DFT results

NbW5 (Cmmm, #65) was studied in RPBE (remark: +2.47 eV and +2.68 eV on other faces), where its RPBE adsorption energy of C relative to that of O equals 2.43 eV.